Calculated properties

| formula | space group | theory | result |
|---|---|---|---|
| GeS2 | No. 137 | r2SCAN+rVV10 | volume of the conventional unit cell (6 atoms) 133.3 Å³ |
| CSi3 | P-4m2 | GFN1-xTB (tight binding) | unit cell volume 64.14 Å³; number of formula units Z 1; volume per atom 16.04 Å³ |
| PbZrO3 | No. 38 | LDA | unit cell volume (10 atoms) 140.8 Å³; volume per atom 14.08 Å³ |
| Cd4Se3S | No. 215 | PBE+D3 | cell volume V 219.7 Å³; number of atoms in the cell 8 |
| D022 TaAl3 | - | PET-OMAD-S (machine-learned potential) | conventional cell volume (Z = 2) 124.7 Å³; volume per atom 15.59 Å³ |
| LaCuSn3 | No. 107 | revTPSS | unit cell volume (10 atoms) 243.9 Å³ |
| RbMgLiTe2 | No. 119 | HSE06 | unit cell volume 323.1 Å³; number of atoms in the cell 10 |
| Sc6SiC | No. 10 | PBEsol | unit cell volume (Z = 1) 169.8 Å³ |
| CsNp2O7 | No. 129 | r2SCAN | volume of the unit cell 370.0 Å³; number of atoms in the cell 20 |
| Ba2Ga3Si | Amm2 | HSE06 | volume of the conventional unit cell 336.0 Å³; number of atoms in the cell 12 |
| ferroelectric LiNbO3 | - | N12 | unit cell volume (hexagonal axes) 311.9 Å³; number of atoms in the cell 30; volume per atom 10.40 Å³ |
| Ta2MoLi | No. 225 | PBEsol | volume of the unit cell 254.3 Å³; number of atoms in the cell 16 |